Calculated properties

Task: estimate the optB88-vdW result for Mn₂Pt₃ [I4/mmm] (remark: not the ground state).
Answer: total spin moment 8.71 μB/formula unit